Formula & Space group & Functional & Result \\
\hline
ABW-type CsAlSiO$_4$ & - & DFT-r2SCAN & elastic tensor component C$_{11}$ 50.8 GPa; elastic tensor component C$_{12}$ 44.7 GPa; elastic tensor component C$_{13}$ 39.6 GPa; elastic tensor component C$_{22}$ 100 GPa; elastic tensor component C$_{23}$ 23.0 GPa; elastic tensor component C$_{33}$ 128 GPa \\
PdAgAuAl & P4mm & DFT-r2SCAN & elastic tensor component C$_{11}$ 171 GPa; elastic tensor component C$_{12}$ 122 GPa; elastic tensor component C$_{13}$ 123 GPa; elastic tensor component C$_{33}$ 157 GPa; elastic tensor component C$_{44}$ 58.8 GPa; elastic tensor component C$_{66}$ 46.4 GPa \\
CuMgCoO$_4$ & Imma & r2SCAN+U & elastic tensor component C$_{44}$ 102 GPa; elastic tensor component C$_{55}$ 105 GPa; elastic tensor component C$_{66}$ 43.9 GPa \\
Y$_3$Mg$_3$PdGa$_2$ & P$\bar{6}$2m & DFT-r2SCAN & elastic tensor component C$_{11}$ 114 GPa; elastic tensor component C$_{12}$ 36.7 GPa; elastic tensor component C$_{13}$ 52.1 GPa; elastic tensor component C$_{33}$ 104 GPa; elastic tensor component C$_{44}$ 58.8 GPa \\